[r2SCAN+SOC] TiS2 (P63mc) (remark: The undoped crystal's own electrons and holes change the coefficient by 10 μV/K or more up to 10¹⁸ per cm³ at 300 K, up to 10²⁰ at 600 K and up to 10²⁰ at 900 K, and the second set's often at heavier doping and lower temperature too. Those values hang on the gap, and on giving electrons and holes the same relaxation time. r2SCAN usually makes a gap too narrow. HSE06 gives these bands a gap of 0.68 eV): intrinsic Saa(300 K) = 154 μV/K, intrinsic Saa(600 K) = 80 μV/K, intrinsic Saa(900 K) = 44 μV/K, Seebeck coefficient along c at zero doping and T = 300 K = 200 μV/K, Seebeck coefficient along c at zero doping and T = 600 K = 331 μV/K, Seebeck coefficient along c at zero doping and T = 900 K = 354 μV/K
[r2SCAN+SOC] AlB2-type titanium diboride (remark: The undoped crystal's own electrons and holes change the coefficient by 10 μV/K or more up to 10²¹ per cm³ at 300 K, up to 10²¹ at 600 K and up to 10²¹ at 900 K, and the second set's often at heavier doping and lower temperature too. Those values, of which some even have their sign reversed, hang on the overlap, and on giving electrons and holes the same relaxation time. r2SCAN can close a real gap): undoped Seebeck coefficient at room temperature = -18 μV/K, undoped Seebeck coefficient at 600 K = -35 μV/K, undoped Seebeck coefficient at 900 K = -46 μV/K
[r2SCAN+SOC] BiInTe2 (R3m) (remark: The undoped crystal's own electrons and holes change the coefficient by 10 μV/K or more up to 10²⁰ per cm³ at 300 K, up to 10²⁰ at 600 K and up to 10²⁰ at 900 K, and the second set's often at heavier doping and lower temperature too. Those values hang on the overlap, and on giving electrons and holes the same relaxation time. r2SCAN can close a real gap. HSE06 gives these bands no gap): intrinsic Saa(300 K) = 22 μV/K, intrinsic Saa(600 K) = 34 μV/K, intrinsic Saa(900 K) = 27 μV/K, Seebeck coefficient along c at zero doping and T = 300 K = -5 μV/K, Seebeck coefficient along c at zero doping and T = 600 K = -2 μV/K
[r2SCAN+SOC] MgSnP2 (I-42d): intrinsic Saa(900 K) = -366 μV/K, Seebeck coefficient along c at zero doping and T = 900 K = -274 μV/K
[HSE06+SOC] monoclinic tantalum diantimonide (TaSb₂) (C2/m): undoped Seebeck coefficient at room temperature = -16 μV/K, undoped Seebeck coefficient at 600 K = -31 μV/K, undoped Seebeck coefficient at 900 K = -36 μV/K
[HSE06+SOC] rhombohedral indium monosulfide (InS) (R3m): intrinsic Saa(900 K) = -789 μV/K
[HSE06+SOC] BiOS (I4/mmm): intrinsic Saa(600 K) = -130 μV/K, intrinsic Saa(900 K) = -86 μV/K, Seebeck coefficient along c at zero doping and T = 600 K = -16 μV/K, Seebeck coefficient along c at zero doping and T = 900 K = -91 μV/K
[r2SCAN+SOC] lithium niobite (LiNbO₂): intrinsic Saa(900 K) = 552 μV/K
[r2SCAN+SOC] monoclinic AgP₃S₆ (P2/c): 900 K undoped thermopower along the axis of second-highest σ = -259 μV/K, undoped Seebeck coefficient along the third-best conducting direction at 900 K = -403 μV/K
[r2SCAN+SOC] ScHCl (R-3m) (remark: The undoped crystal's own electrons and holes change the coefficient by 10 μV/K or more up to 10²⁰ per cm³ at 300 K, up to 10²¹ at 600 K and up to 10²¹ at 900 K, and the second set's often at heavier doping and lower temperature too. Those values, of which some even have their sign reversed, hang on the overlap, and on giving electrons and holes the same relaxation time. r2SCAN can close a real gap. HSE06 gives these bands no gap): intrinsic Saa(300 K) = -31 μV/K, intrinsic Saa(600 K) = -39 μV/K, intrinsic Saa(900 K) = -40 μV/K, Seebeck coefficient along c at zero doping and T = 300 K = -26 μV/K, Seebeck coefficient along c at zero doping and T = 600 K = -61 μV/K, Seebeck coefficient along c at zero doping and T = 900 K = -97 μV/K
[r2SCAN+SOC] triclinic GaS₂ (P1̄) (remark: The undoped crystal's own electrons and holes change the coefficient by 10 μV/K or more up to 10¹⁸ per cm³ at 900 K, and the second set's often at heavier doping and lower temperature too. Those values hang on the gap, and on giving electrons and holes the same relaxation time. r2SCAN usually makes a gap too narrow. HSE06 gives these bands a gap of 2.16 eV): undoped Seebeck coefficient at 900 K = -679 μV/K
[HSE06+SOC] orthorhombic Y₂GeTaN₅ (Cmc2₁): undoped Seebeck coefficient at 600 K = -388 μV/K, undoped Seebeck coefficient at 900 K = -315 μV/K